formula	space group	case	functional	remark	result
Sr2AgP	R-3m	-	DFT-r2SCAN	-	volume 33.0 Å³/atom
W-Ni-P-B glass (25 at.% Ni, 25 at.% P and 17 at.% B, balance W)	-	-	DFT-r2SCAN	a learned potential made the glass; this method failed its lab check	total thermal conductivity (600 K) 7.39 W/(m K)
monoclinic RhZn13	#12	-	DFT-r2SCAN	-	plasma frequency 5.51 eV; rms Fermi velocity 9.08 ×10⁵ m/s; resistivity times mean free path 16.4 ×10⁻¹⁶ Ω m²; lowest plasma frequency 5.45 eV; highest plasma frequency 5.57 eV; resistivity times mean free path along best axis 14.6 ×10⁻¹⁶ Ω m²
rhombohedral Ba2SrU3N8	#160	-	DFT-r2SCAN	-	energy above hull 21 meV/atom; cohesive energy 5.68 eV/atom; density 7.36 g/cm³; formation energy with spin-orbit coupling -1.400 eV/atom
LiNbRuSi	F-43m	-	DFT (LDA)	-	computed band gap 0.19 eV
cubic Zn3BeS4	#215	(100) facet, terminated by a half layer of Zn, with 2 S beneath, from the bulk band edges	DFT-r2SCAN	-	surface electron affinity 2.43 eV
cubic Cu3MgMn4O12	#204	-	r2SCAN+U	-	energy above hull 66 meV/atom; density 5.67 g/cm³
tetragonal Gd2Zr2O5Se2	#139	-	DFT-r2SCAN	-	computed band gap 2.11 eV